Q: What does r2SCAN meta-GGA give for NiIn$_{2}$ in Fm$\bar{3}$m, No. 225?
A: The total magnetic moment per atom is 0.00 μB/atom.

Q: What does mBEEF give for the BaHfAs$_{2}$ (11$\bar{2}$0) surface in R$\bar{3}$m, No. 166 (6.0-Å-thick slab)?
A: The D(E) averaged from about 0.2 eV below to about 0.2 eV above E$_{F}$ is 0.560 states/eV per atom.

Q: What does r2SCAN+U give for MnTiO$_{4}$ in P2$_{1}$/c, No. 14 (for T = 600 K)?
A: The grain-interior phonon thermal conductivity parallel to a at 100 nm grain size is 5.2 W/m·K, the b-axis κ$_{ph}$ within one 100 nm crystallite is 4.7 W/m·K and the phonon thermal conductivity in the c direction inside one 100 nm grain is 5.8 W/m·K.

Q: What does HSE06+D3 give for C15H10O2 in P-1 (at 3 GPa)?
A: The longest C bond length in the first coordination shell is 1.472 Å and the relative change in volume ΔV/V$_{0}$ is -14.34 %.

Task: estimate the r2SCAN meta-GGA result for AuGaO$_{2}$ in P6$_{3}$/mmc, No. 194.
Answer: number of 5d electrons per gold atom in filled states 9.5, Au 5d-band center vs. VBM (occupied states) -3.45 eV, number of 4s electrons per gallium atom in filled states 0.5, Ga 4s-band center vs. VBM (occupied states) -7.96 eV, number of 4p electrons per gallium atom in filled states 0.7 and Ga 4p-band center vs. VBM (occupied states) -5.97 eV

Task: estimate the r2SCAN meta-GGA result for Mg2ScO2(BO3) in Pbam.
Answer: elastic modulus c$_{44}$ 54.1 GPa, elastic modulus c$_{55}$ 70.9 GPa and elastic modulus c$_{66}$ 123 GPa

Q: What does r2SCAN meta-GGA give for CaZn$_{4}$Se$_{4}$Te in Imm2, No. 44?
A: The softest optical mode frequency at q = 0 (negative if unstable) is 27.48 cm^-1, the orientationally averaged electronic relative permittivity ε$_{r}$,∞ is 6.107 and the n$_{∞}$ (orientational average) is 2.471.

Q: What does HSE06 hybrid DFT give for Fe$_{5}$Ni in P4/mmm, No. 123 (remark: not the ground state)?
A: The total magnetic moment per atom is 2.63 μB/atom.

Task: estimate the r2SCAN+U result for Rb$_{4}$MnF$_{6}$ in R$\bar{3}$c, No. 167.
Answer: total magnetic moment per atom 0.45 μB/atom

Q: What does r2SCAN meta-GGA give for Ti$_{4}$NiAl$_{11}$ in P4mm, No. 99?
A: The shear modulus is 89.5 GPa, the Young's modulus is 215 GPa, the Poisson ratio is 0.20, the volumetric mass density is 3.73 g/cm^3, the K is 119 GPa and the Ranganathan–Ostoja-Starzewski anisotropy index is 0.13.

Q: What does HSE06 with spin–orbit coupling give for holes in Mg$_{3}$BN$_{3}$ in P6$_{3}$/mmc, No. 194?
A: The 600 K Seebeck coefficient when doped to 1e+18 carriers per cubic centimeter is 778 μV K⁻¹, the 600 K Seebeck coefficient when doped to 1e+19 carriers per cubic centimeter is 580 μV K⁻¹, the 600 K Seebeck coefficient when doped to 1e+20 carriers per cubic centimeter is 382 μV K⁻¹ and the 600 K Seebeck coefficient when doped to 1e+21 carriers per cubic centimeter is 185 μV K⁻¹.

Q: What does r2SCAN meta-GGA give for Nb$_{10}$Sn$_{7}$ in P$\bar{3}$1m, No. 162?
A: The volume-normalized absorption cross section of a small nanosphere in water (400–700 nm) is 14 μm²/μm³ and the volume-normalized absorption cross section of a small nanosphere in water (700–1350 nm) is 5.2 μm²/μm³.